When the yttrium gold selenide Y₄AuSe₃ (Cmmm) is calculated with r2SCAN meta-GGA, the 4d-projected local density of states at the Fermi level per eV per yttrium atom is 0.85, the 5d-projected local density of states at the Fermi level per eV per gold atom is 0.067 and the 4p-projected local density of states at the Fermi level per eV per selenium atom is 0.093.

We ran r²SCAN+SOC on Ti4MnBi2 (I4/mcm) and found that its mL(Ti) with spins along the c direction is -0.014 μ_B, its mL(Mn) with spins along the c direction is 0.015 μ_B and its orbital moment per Ti atom (M ∥ a) is -0.015 μ_B.